DFT results

At the r2SCAN, with independent particles level, Sc$_4$CoZn$_3$ (space group P4/mmm) shows a film's extinction coefficient k at 193 nm of 2.31 and a film's refractive index n at 193 nm of 1.42.
According to r2SCAN, with independent particles, Y$_5$Ge$_2$O$_{12}$ (space group C2/m) has a film's extinction coefficient k at 193 nm of 0.27 and a film's refractive index n at 193 nm of 2.48.
At the r2SCAN, with independent particles level, Ni7Al (space group Fm-3m) shows a film's extinction coefficient k at 193 nm of 2.00 and a film's refractive index n at 193 nm of 1.33.
According to r2SCAN+rVV10 with the gap of HSE06, with independent particles, Ba$_2$OS (space group R-3m) has a film's extinction coefficient k at 193 nm of 0.77 and a film's refractive index n at 193 nm of 2.44.
At the r2SCAN+U with the gap of HSE06, with independent particles level, CuTaO$_3$ (space group C2/m) shows a film's extinction coefficient k at 193 nm of 1.23 and a film's refractive index n at 193 nm of 2.53.